We ran HSE06+SOC on the GaAs0.8125Sb0.1875–In0.1875Ga0.8125As0.75Sb0.25 heterointerface, (001) orientation, at the in-plane lattice constant of GaAs and found that its ΔEc (In0.1875Ga0.8125As0.75Sb0.25 relative to GaAs0.8125Sb0.1875) is -0.103 eV, its ΔEv (GaAs0.8125Sb0.1875 relative to In0.1875Ga0.8125As0.75Sb0.25) is -0.161 eV, its calculated bandgap of GaAs0.8125Sb0.1875 is 0.989 eV and its calculated bandgap of In0.1875Ga0.8125As0.75Sb0.25 is 0.726 eV.